ThCl2 (space group P-3m1, #164) by r²SCAN, from the optical spectrum → free-carrier plasma energy 3.33 eV
Pd3Si (space group I4/mcm, #140), wavelength: 633, thickness: 10 by PBEsol, from the optical spectrum → free-carrier plasma energy 2.71 eV
ThGeS (space group I4/mmm, #139) by r²SCAN, from the optical spectrum → free-carrier plasma energy 4.40 eV
TlSb (space group Pm-3m) by r²SCAN+rVV10, from the optical spectrum → free-carrier plasma energy 8.74 eV
MgRhH (space group P4/mmm) by r²SCAN+rVV10, from the optical spectrum → free-carrier plasma energy 4.16 eV
LiMg2Ga3 (space group Cmmm, #65) by r²SCAN, from the optical spectrum → free-carrier plasma energy 8.92 eV
BaCa3Pd (space group Pm-3m, #221) by r²SCAN, from the optical spectrum → free-carrier plasma energy 2.79 eV
BaSrTl6 (space group P4/mmm, #123), wavelength: 633, thickness: 10 by PBE, from the optical spectrum → free-carrier plasma energy 5.95 eV
Ba2PbSbO6 (space group Fm-3m, #225) by r²SCAN, from the optical spectrum → free-carrier plasma energy 2.98 eV
ZrReRuAl (space group F-43m, #216) by r²SCAN+rVV10, from the optical spectrum → free-carrier plasma energy 5.28 eV
CaMgSn2 (space group P4/mmm, #123), wavelength: 633, thickness: 10 by PBEsol, from the optical spectrum → free-carrier plasma energy 6.55 eV
ScAlB4 (space group P6/mmm, #191) by r²SCAN, from the optical spectrum → free-carrier plasma energy 5.90 eV
NaSrNiGa (space group Cmcm, #63) by r²SCAN, from the optical spectrum → free-carrier plasma energy 3.47 eV
ScMgCu4 (space group F-43m, #216), wavelength: 633, thickness: 10 by PBE, from the optical spectrum → free-carrier plasma energy 4.57 eV
Pt2PdSi (space group I4/mcm, #140) by r²SCAN, from the optical spectrum → free-carrier plasma energy 2.86 eV
Li3Zn (space group R-3m, #166) by r²SCAN, from the optical spectrum → free-carrier plasma energy 5.80 eV
Ag16O5 (space group P-42m) by r²SCAN, from the optical spectrum → free-carrier plasma energy 1.82 eV
CaCdIn6 (space group Fm-3m, #225), wavelength: 532, thickness: 10 by PBEsol, from the optical spectrum → free-carrier plasma energy 7.50 eV
Th3Ru (space group I-42m, #121) by r²SCAN, from the optical spectrum → free-carrier plasma energy 2.38 eV
Cs4C29 (space group P2/m, #10), wavelength: 633, thickness: 10 by PBEsol, from the optical spectrum → free-carrier plasma energy 2.71 eV
SrPtIn (space group Pnma) by r²SCAN, from the optical spectrum → free-carrier plasma energy 3.93 eV
KTl3 (space group P63/mmc, #194) by r²SCAN, from the optical spectrum → free-carrier plasma energy 4.65 eV
AgIBr (space group P-1, #2), wavelength: 700, thickness: 10 by r²SCAN, from the optical spectrum → free-carrier plasma energy 3.51 eV
YCu2 (space group P6/mmm) by r²SCAN, from the optical spectrum → free-carrier plasma energy 5.57 eV
CaCu2As2 (space group I4/mmm) by r²SCAN, from the optical spectrum → free-carrier plasma energy 4.00 eV
TaN (space group P-62m) by r²SCAN, from the optical spectrum → free-carrier plasma energy 3.24 eV
SrNiCuSi (space group R3m, #160), wavelength: 633, thickness: 10 by PBEsol, from the optical spectrum → free-carrier plasma energy 5.05 eV
CsKAu (space group C2/m, #12) by r²SCAN, from the optical spectrum → free-carrier plasma energy 2.16 eV
BaThTe4 (space group Cmcm) by r²SCAN+rVV10, from the optical spectrum → free-carrier plasma energy 3.97 eV
Li2Pt3B (space group P4332, #212) by r²SCAN, from the optical spectrum → free-carrier plasma energy 3.10 eV
Hg4TaCl6 (space group Pm, #6), wavelength: 633, thickness: 10 by r²SCAN+rVV10, from the optical spectrum → free-carrier plasma energy 3.86 eV
MgBiSb2 (space group P4/mmm, #123) by r²SCAN+rVV10, from the optical spectrum → free-carrier plasma energy 9.18 eV